First-principles data

| Crystal | Symmetry | System | Functional | Remark | Result |
|---|---|---|---|---|---|
| B₂Cs₂Ga₂O₇ | P2₁/c | - | r2SCAN | - | b-axis hole effective mass 8.1 m_0; m_h at 3° to [100] 14 m_0 |
| C10H8BrP3O2 | P21/m | - | HSE06+D3(BJ) | doubtful: it includes the strain energy of another functional's geometry | E_form -0.10 eV per atom |
| Rb2CeAcS4 | P2/m | - | r2SCAN+rVV10 | - | electron effective mass m* 13.00 m_0 |
| BaK₂PaTe₄ | P2/m | - | r2SCAN+rVV10 | - | mean atomic volume 39.6 Å3/atom |
| CrO₆PdSn | P4₂nm | - | r2SCAN | - | Néel temperature 37 K; mean-field ordering temperature 48 K; Curie-Weiss temperature θ_CW 0.84 K; spin wave (SW) bandwidth W_SW 20 meV; maximum magnon velocity 5.2 km s⁻¹; slowest spin-wave velocity v_sw 3.4 km s⁻¹ |
| Ga₃Ge₂O₁₄SbSr₃ | P321 | - | GW (G0W0@r2SCAN) | - | calculated band gap 5.95 eV |
| HHoO | F-43m | CB electrons | r2SCAN with spin–orbit coupling | - | Seebeck coefficient S at T = 600 K and doping concentration 1e+18 cm⁻³ -702 μV/K; Seebeck coefficient S at T = 600 K and doping concentration 1e+19 cm⁻³ -504 μV/K; Seebeck coefficient S at T = 600 K and doping concentration 1e+20 cm⁻³ -310 μV/K; Seebeck coefficient S at T = 600 K and doping concentration 1e+21 cm⁻³ -144 μV/K |
| CdK₂Te₂ | Ibam | - | r2SCAN | - | lattice parameter a 7.496 Å; lattice constant b 14.28 Å; lattice parameter c 7.199 Å; ρ_calc 3.842 g/cc; avg. NN distance r_NN 3.136 Å |
| B₄ScZr | Immm | - | r2SCAN | - | partial DOS of Sc 3d states at E_F per eV and Sc atom 0.37; partial DOS of Zr 4d states at E_F per eV and Zr atom 0.44; partial DOS of B 2p states at E_F per eV and B atom 0.075 |
| Rb2K3NaI6 | C2/m | - | r2SCAN+rVV10 | - | formation energy relative to the convex hull 15 meV atom⁻¹; cohesive energy 2.84 eV per atom; ρ_calc 3.44 g/cc; formation enthalpy with spin-orbit coupling -1.633 eV per atom |
| Ga₉W | Pbam | - | r2SCAN | - | ρ_calc 7.49 g/cc; decomposition energy (negative if stable) 45 meV atom⁻¹; cohesive energy 3.35 eV per atom; density of states at the Fermi level 0.20 per eV per atom |
| GeLiO₄Zn₂ | I-42m | - | r2SCAN | - | calculated band gap 0.00 eV |